Computed values

1. MoSe₂/MoS₂ heterobilayer: r2SCAN+rVV10 binding energy 17.5 meV/Å², spacing 3.48 Å, interface dipole -0.0269 eV
2. WS2 on Sb2Te2Se: r2SCAN+rVV10 binding energy 15.86 meV/Å², spacing 3.539 Å, interface dipole 0.036 eV
3. PdS2 on WTeS: r2SCAN+rVV10 binding energy 16.6 meV/Å², spacing 3.21 Å, interface dipole -0.0511 eV
4. GaSe/HfNCl heterobilayer: r2SCAN+rVV10 binding energy 12.35 meV/Å², spacing 3.525 Å, interface dipole 0.056 eV
5. BiOBr/SiH heterobilayer: r2SCAN+rVV10 binding energy 7.67 meV/Å², spacing 2.77 Å, interface dipole -0.152 eV
6. ZrSeS/GeSe heterobilayer: r2SCAN+rVV10 (remark: unreliable, as it has next to no gap) binding energy 17.40 meV/Å², spacing 3.206 Å, interface dipole 0.235 eV
7. BN on ZrNCl: r2SCAN+rVV10 binding energy 14.6 meV/Å², spacing 3.39 Å, interface dipole -0.0282 eV
8. PtTe₂/PdSe₂ heterobilayer: r2SCAN+rVV10 binding energy 16.3 meV/Å², spacing 3.36 Å, interface dipole -0.0916 eV
9. WSSe/MoSe₂ heterobilayer: r2SCAN+rVV10 binding energy 17.55 meV/Å², spacing 3.542 Å, interface dipole -0.032 eV
10. WS₂/ZnPS₃ heterobilayer: r2SCAN+rVV10 binding energy 16.03 meV/Å², spacing 3.40 Å, interface dipole 0.067 eV
11. WSi₂N₄/BiTeCl heterobilayer: r2SCAN+rVV10 (remark: unreliable, as it has next to no gap) binding energy 13.71 meV/Å², spacing 3.232 Å
12. InOCl/arsenene heterobilayer: r2SCAN+rVV10 binding energy 9.27 meV/Å², spacing 3.52 Å, interface dipole 0.00374 eV
13. WSTe on MoSe2: r2SCAN+rVV10 binding energy 18.12 meV/Å², spacing 3.724 Å, interface dipole -0.125 eV
14. WTeSe/WTe₂ heterobilayer: r2SCAN+rVV10 binding energy 17.52 meV/Å², spacing 3.686 Å, interface dipole 0.074 eV
15. MoSeTe on BiClTe: r2SCAN+rVV10 binding energy 13.98 meV/Å², spacing 3.829 Å
16. W₀.₇₅Mo₀.₂₅Se₂/HfNCl heterobilayer: r2SCAN+rVV10 binding energy 14.75 meV/Å², spacing 3.497 Å, interface dipole 0.074 eV
17. SnSe2 on GeI2: r2SCAN+rVV10 binding energy 11.23 meV/Å², spacing 3.629 Å, interface dipole 0.085 eV
18. GaSe/W₀.₇₅Mo₀.₂₅S₂ heterobilayer: r2SCAN+rVV10 binding energy 14.85 meV/Å², spacing 3.486 Å, interface dipole -0.034 eV
19. PdS₂/BiTeI heterobilayer: r2SCAN+rVV10 binding energy 12.62 meV/Å², spacing 3.392 Å
20. WSSe/TiNBr heterobilayer: r2SCAN+rVV10 (remark: unreliable, as it has next to no gap) binding energy 13.8 meV/Å², spacing 3.55 Å, interface dipole -0.322 eV
21. SnS/InSe heterobilayer: r2SCAN+rVV10 binding energy 15.2 meV/Å², spacing 3.39 Å, interface dipole -0.0324 eV
22. ZrSeS/ZrS₂ heterobilayer: r2SCAN+rVV10 binding energy 13.5 meV/Å², spacing 3.30 Å, interface dipole -0.00770 eV